First-principles data

Calculations on W₂CoAg in #25 (external pressure of 2 GPa) with MACE-MPA-0 (machine-learned potential) yield a volume of 14.7 Å³ per atom.